According to r2SCAN meta-GGA, VNi2Pt (space group P4/mmm, no. 123) has a volume of the unit cell of 49.36 Å³ and a number of atoms in the cell of 4.
At the r2SCAN+rVV10 level, Rb2SrHgCl6 (space group P21/c) shows a volume of the unit cell (20 atoms) of 605.2 Å³.
At the PET-OMAD-S (machine-learned potential) level, rock-salt potassium bromide (space group Fm-3m, no. 225) shows a volume of the unit cell of 280.9 Å³ and a number of atoms in the cell of 8.
According to GFN1-xTB (tight binding), In3Al5P8 (space group Cm, no. 8) has a volume of the unit cell of 741.8 Å³, a number of formula units Z of 2 and a volume per atom of 23.18 Å³.
According to r2SCAN meta-GGA, Co7Ni (space group P-6m2, no. 187) has a volume of the unit cell (8 atoms) of 84.96 Å³.
At the r2SCAN meta-GGA level, Ag7Cu (space group Pmmm, no. 47) shows a volume of the unit cell of 132.9 Å³ and a number of atoms in the cell of 8.
At the r2SCAN meta-GGA level, orthorhombic perovskite yttrium indium oxide shows a volume of the unit cell of 258.6 Å³ and a number of atoms in the cell of 20.
According to MACE-MPA-0 (machine-learned potential), Co6Ga5Al (space group Cmmm, no. 65) has a volume of the unit cell of 285.5 Å³, a number of atoms in the cell of 24 and a volume per atom of 11.90 Å³.
At the PET-MAD-S 1.6 (machine-learned potential) level, NbWB (space group Cmcm, no. 63) shows a volume of the unit cell of 155.3 Å³ and a number of formula units Z of 4.
At the r2SCAN meta-GGA level, ScPt (space group Pnma, no. 62) shows a volume of the unit cell of 148.1 Å³, a number of formula units Z of 4 and a volume per atom of 18.51 Å³.
According to PET-MAD-S 1.6 (machine-learned potential), La3Pb (space group Pm-3m, no. 221) has a volume of the unit cell (Z = 1) of 134.0 Å³.
According to r2SCAN meta-GGA, Li3(SO4)Br (space group P63mc) has a volume of the unit cell of 240.5 Å³ and a number of formula units Z of 2.
According to r2SCAN meta-GGA, LuCu4In (space group F-43m, no. 216) has a volume of the unit cell (24 atoms) of 360.0 Å³.
According to r2SCAN meta-GGA, Al5N3Sb2 (space group I4/mmm, no. 139) has a volume of the unit cell (Z = 2) of 311.5 Å³.
At the optPBE-vdW level, BaHfSe3 (space group P63/mmc, no. 194) shows a volume of the unit cell (Z = 2) of 288.8 Å³.
According to rev-vdW-DF2, Sn3TiSSe7 (space group Cm, no. 8) has a volume of the unit cell of 620.2 Å³ and a number of atoms in the cell of 24.
According to r2SCAN meta-GGA, Sc3Mg4In (space group Immm) has a volume of the unit cell (16 atoms) of 364.6 Å³.
At the r2SCAN meta-GGA level, TlLaTeSe (space group F-43m) shows a volume of the unit cell (Z = 16) of 2246 Å³ and a volume per atom of 35.10 Å³.
At the HSE06 hybrid DFT level, LaMgPO (space group P4/nmm) shows a volume of the unit cell (8 atoms) of 155.6 Å³.
At the r2SCAN+rVV10 level, CsTlCl2 (space group Fm-3m, no. 225) shows a volume of the unit cell (16 atoms) of 491.2 Å³ and a volume per atom of 30.70 Å³.
At the r2SCAN meta-GGA level, BaSr3Ga2Nb2O12 (space group P4/nmm, no. 129) shows a volume of the unit cell of 500.0 Å³ and a number of formula units Z of 2.
According to r2SCAN meta-GGA, TiWC2 (space group R3m, no. 160) has a volume of the unit cell (hexagonal axes, 12 atoms) of 123.5 Å³ and a volume per atom of 10.29 Å³.
According to r2SCAN+rVV10, Hg3Se2S (space group Imm2) has a volume of the unit cell of 333.8 Å³ and a number of atoms in the cell of 12.
At the WC level, Al7P3As2Sb2 (space group R3m) shows a volume of the unit cell (hexagonal axes) of 1001 Å³ and a number of formula units Z of 3.
According to r2SCAN+rVV10, Sr8Bi5As (space group I-4, no. 82) has a volume of the unit cell (28 atoms) of 997.6 Å³ and a volume per atom of 35.63 Å³.
According to HSE06 hybrid DFT, KAuCl2 (space group R-3m, no. 166) has a volume of the unit cell (hexagonal axes, Z = 3) of 471.7 Å³.
According to rev-vdW-DF2, TaSTe (space group R3m, no. 160) has a volume of the unit cell (hexagonal axes) of 210.4 Å³ and a number of atoms in the cell of 9.
According to rev-vdW-DF2, V3TeSe (space group Cmcm, no. 63) has a volume of the unit cell of 362.2 Å³, a number of formula units Z of 4 and a volume per atom of 18.11 Å³.
According to SCAN+rVV10, K2BaTa2O7 (space group I4/mmm, no. 139) has a volume of the unit cell of 348.9 Å³ and a number of formula units Z of 2.
According to mBEEF, LaYAuZn (space group F-43m, no. 216) has a volume of the unit cell (Z = 4) of 395.8 Å³.
According to DFT (PBEsol), LiMoAlSi (space group P4/nmm) has a volume of the unit cell of 107.1 Å³ and a number of atoms in the cell of 8.
At the r2SCAN meta-GGA level, NiSbO4 (space group I41md) shows a volume of the unit cell of 252.0 Å³, a number of atoms in the cell of 24 and a volume per atom of 10.50 Å³.